We ran r2SCAN+rVV10 on a-Si74N26 (2.586 g/cm3) (remark: a learned potential made the glass; this method failed its lab check; its conductivities tend to be low) and found that its Allen-Feldman thermal conductivity at 300 K is 0.828 W/(m K) and its thermal diffusivity at 300 K is 0.448 mm²/s.

We ran r2SCAN+rVV10 on Pb2AtBr3 (P3m1, no. 156) and found that its electrons per atom (filled shells, Pb 6s) is 2.0, its band centre from the valence band top (filled shells, Pb 6s) is -6.91 eV, its electrons per atom (filled shells, Pb 6p) is 1.4, its electrons per atom (filled shells, At 6p) is 5.2, its band centre from the valence band top (filled shells, At 6p) is -1.02 eV and its electrons per atom (filled shells, Br 4p) is 5.4.